Simulation summary

r2SCAN+rVV10 predicts that magnesium mercury nickel sulfide (Mg4Hg11NiS16) (space group Fmm2, #42) has a largest atomic moment of 1.43 μB, a magnetisation of 0.00 T and a lead of parallel spins over the best other order of -2 meV per magnetic atom.
r2SCAN predicts that yttrium titanium silicide (YTiSi) (space group P4/nmm, #129) has a largest atomic moment of 0.70 μB, a magnetisation of 0.09 T, a size of the spin polarisation at Fermi level of 31 % and a lead of parallel spins over the best other order of 38 meV per magnetic atom.
r2SCAN predicts that titanium indium boride (Ti4In3B2) (space group C2/m, #12) (remark: the magnetic order is undecided) has a largest atomic moment of 0.95 μB, a magnetisation of 0.00 T, a size of the spin polarisation at Fermi level of 0.00 % and a lead of parallel spins over the best other order of -3 meV per magnetic atom.
r2SCAN gives CdCr2SeS3 (space group Imm2, #44) a largest atomic moment of 2.83 μB, a magnetisation of 0.50 T and a lead of parallel spins over the best other order of 8 meV per magnetic atom.
r2SCAN gives CuMgOF2 (space group P1, #1) a largest atomic moment of 0.61 μB, a magnetisation of 0.00 T and a lead of parallel spins over the best other order of -73 meV per magnetic atom.
r2SCAN+U gives NiPtGeO5 (space group Cc, #9) a largest atomic moment of 1.65 μB and a lead of parallel spins over the best other order of -1 meV per magnetic atom.
r2SCAN gives the Fe-Ir compound FeIr3 (space group I-43m, #217) a largest atomic moment of 3.08 μB, a magnetisation of 0.57 T, a size of the spin polarisation at Fermi level of 7 % and a lead of parallel spins over the best other order of 8 meV per magnetic atom.
r2SCAN predicts that magnesium manganese germanide (MgMn4Ge3) (space group Cmmm, #65) has a largest atomic moment of 3.54 μB, a magnetisation of 0.00 T, a size of the spin polarisation at Fermi level of 0.00 % and a lead of parallel spins over the best other order of -50 meV per magnetic atom.